First-principles data

Within HSE, a Na dopant on an Au site (Na_Au) in A15 Ta₃Au (space group Pm3̄n, #223) (1 out of 8) is found to have a near-Fermi-level density of states (DOS, window half-width ≈ 0.4 eV) of 0.864 states/eV per atom.

tetragonal ScZrCo₂ (space group P4/mmm, #123) was studied in r²SCAN, where its volume magnetization μ0M equals 0.22 T and its DOS spin polarization at EF equals 55 %.